DFT results

r2SCAN predicts that HfZrMnRh (space group F-43m) has an energy above the convex hull of 113 meV atom⁻¹, a cohesive energy per atom of 5.61 eV atom⁻¹, a DOS(EF) of 0.30 per eV per atom, a Sommerfeld parameter γ from the bare DOS at EF of 2.84 mJ/(mol K²), a density of 10.69 g/cm³ and a formation energy per atom including spin-orbit coupling of -0.431 eV atom⁻¹.

r2SCAN gives orthorhombic intermetallic ScCo6Ga6 (space group #71) an energy above the convex hull of 0.0 meV atom⁻¹, a cohesive energy per atom of 4.10 eV atom⁻¹, a DOS(EF) of 0.50 per eV per atom, a Sommerfeld parameter γ from the bare DOS at EF of 15.2 mJ/(mol K²) and a density of 7.81 g/cm³.

r2SCAN predicts that orthorhombic calcium gallium silicide Ca2Ga3Si (space group #25) has an energy above the convex hull of 1 meV atom⁻¹, a cohesive energy per atom of 3.47 eV atom⁻¹, a DOS(EF) of 0.25 per eV per atom, a Sommerfeld parameter γ from the bare DOS at EF of 3.54 mJ/(mol K²) and a density of 3.96 g/cm³.

r2SCAN predicts that orthorhombic intermetallic VNi3Pd2 (space group #65) has an energy above the convex hull of 67 meV atom⁻¹, a cohesive energy per atom of 4.58 eV atom⁻¹, a DOS(EF) of 0.87 per eV per atom, a Sommerfeld parameter γ from the bare DOS at EF of 12.36 mJ/(mol K²) and a density of 9.90 g/cm³.

r2SCAN predicts that tetragonal intermetallic Ca3Pd2Ag (space group #123) has an energy above the convex hull of 20 meV atom⁻¹, a cohesive energy per atom of 3.43 eV atom⁻¹, a DOS(EF) of 0.30 per eV per atom, a Sommerfeld parameter γ from the bare DOS at EF of 4.32 mJ/(mol K²) and a density of 5.38 g/cm³.

r²SCAN+rVV10 gives trigonal Ta3Te4Se2 (space group #156) an energy above the convex hull of 50 meV atom⁻¹, a cohesive energy per atom of 5.04 eV atom⁻¹, a DOS(EF) of 0.41 per eV per atom, a Sommerfeld parameter γ from the bare DOS at EF of 8.73 mJ/(mol K²), a density of 8.42 g/cm³ and a formation energy per atom including spin-orbit coupling of -0.544 eV atom⁻¹.

r2SCAN predicts that tetragonal intermetallic CaAg4In4 (space group #87) has an energy above the convex hull of 114 meV atom⁻¹, a cohesive energy per atom of 2.70 eV atom⁻¹, a DOS(EF) of 0.31 per eV per atom, a Sommerfeld parameter γ from the bare DOS at EF of 6.66 mJ/(mol K²) and a density of 7.44 g/cm³.

PBEsol+DMFT gives Ta5Ni (space group P63/mmc) an electronic specific-heat coefficient γ of 12.858 mJ/(mol K²).

r2SCAN gives Ni3Ga a relative formation volume of -12.6 %, a formation energy (E_form) of -107.2 kJ/mol, a ΔE vs. competing phases of -14.8 kJ/mol, an E of 237 GPa, a B of 203 GPa and a shear modulus (μ) of 91 GPa.

r²SCAN+rVV10 predicts that Pa2PuS6 (space group C2/m) has an energy above the convex hull of 134 meV atom⁻¹, a cohesive energy per atom of 5.81 eV atom⁻¹, a DOS(EF) of 0.68 per eV per atom, a Sommerfeld parameter γ from the bare DOS at EF of 14.49 mJ/(mol K²), a density of 5.97 g/cm³ and a formation energy per atom including spin-orbit coupling of -1.830 eV atom⁻¹.

PBEsol+DMFT predicts that hexagonal tantalum niobium boride TaNbB4 (space group #191) (superlattice with a 1 + 1 repeat) has an electronic specific-heat coefficient γ of 4.806 mJ/(mol K²).

r²SCAN+rVV10 gives monoclinic copper(II) bromide (CuBr2) (space group #12) a CV at 50 K of 35.1 J/(mol K), a CV at 100 K of 56.4 J/(mol K), a CV at 200 K of 69.0 J/(mol K), a CV at 298 K of 72.0 J/(mol K), a CV at 600 K of 74.1 J/(mol K) and a CV at 1000 K of 74.7 J/(mol K). In experiments on it, the heat capacity is 75.7 J/(mol K) (298 K).

r2SCAN gives monoclinic Y4AlSeS2 (space group #10) an energy above the convex hull of 74 meV atom⁻¹, a cohesive energy per atom of 5.27 eV atom⁻¹, a DOS(EF) of 0.37 per eV per atom, a Sommerfeld parameter γ from the bare DOS at EF of 6.96 mJ/(mol K²) and a density of 4.66 g/cm³.

r2SCAN gives rhombohedral intermetallic TaFe (space group #166) an energy above the convex hull of 1 meV atom⁻¹, a cohesive energy per atom of 6.40 eV atom⁻¹, a DOS(EF) of 0.77 per eV per atom, a Sommerfeld parameter γ from the bare DOS at EF of 3.64 mJ/(mol K²), a density of 13.51 g/cm³ and a formation energy per atom including spin-orbit coupling of -0.097 eV atom⁻¹.

r2SCAN predicts that orthorhombic intermetallic NiCu3 (space group #62) has an energy above the convex hull of 29 meV atom⁻¹, a cohesive energy per atom of 4.05 eV atom⁻¹, a DOS(EF) of 0.48 per eV per atom, a Sommerfeld parameter γ from the bare DOS at EF of 4.48 mJ/(mol K²) and a density of 9.29 g/cm³.

r²SCAN+rVV10, harmonic gives orthorhombic tellurium hexafluoride (TeF6) (space group #62) a r2SCAN+rVV10 maximum phonon frequency ω_max of 751 cm⁻¹, a vibrational entropy at 298 K (dispersion-corrected r2SCAN) of 179.2 J/(mol K) and a largest imaginary phonon frequency from dispersion-corrected r2SCAN (given as negative, 0 if none) of 0 cm⁻¹.